First-principles data

1. GaSc4YN6 (P-3m1): PBEsol softest optical mode frequency at q = 0 (negative if unstable) 84.17 1/cm, mean linear thermal expansivity at 300 K 9.435 10⁻⁶/K, Gruneisen gamma at 300 K 2.020, molar heat capacity at constant pressure and 300 K 239.2 J/(mol K), entropy S at T = 298.15 K 222.0 J/(mol K)
2. AgPd2 (C2/m): r2SCAN energy above the hull (EAH) 30 meV atom⁻¹, E_coh per atom 3.71 eV atom⁻¹, total density of states (TDOS) at EF 0.95 per eV per atom, band-structure Sommerfeld coefficient γ_band 6.69 mJ/(mol K²), density 11.32 g/cm^3
3. Zn2RhY3 (Cmmm): r2SCAN energy above the hull (EAH) 7 meV atom⁻¹, E_coh per atom 4.02 eV atom⁻¹, total density of states (TDOS) at EF 0.55 per eV per atom, band-structure Sommerfeld coefficient γ_band 7.80 mJ/(mol K²), density 6.40 g/cm^3
4. Sc6In5Ga (Cmmm): r2SCAN energy above the hull (EAH) 22 meV atom⁻¹, E_coh per atom 3.81 eV atom⁻¹, total density of states (TDOS) at EF 0.56 per eV per atom, band-structure Sommerfeld coefficient γ_band 15.7 mJ/(mol K²), density 5.83 g/cm^3